Calculated properties

With r²SCAN with HSE06's shift, we obtain for glassy Hf$_{18.5}$La$_{12.4}$Mg$_{6.8}$O$_{62.3}$ (remark: a learned potential made the glass) a calculated Tauc gap of 5.495 eV and a refractive index at 633 nm of 2.026.
Calculations on FePtNi10 (C2/m) with r2SCAN yield a formation energy of -0.06 eV per atom.
With r²SCAN+U, we obtain for Ce$_2$TiO$_5$ (Pnma, no. 62) an energy above hull of 0.0 meV/atom and a density of 5.61 g/cm³.
With r2SCAN, we obtain for Y$_2$Cu$_2$Ga (C2/c, no. 15) a volume of 19.5 Å³ per atom.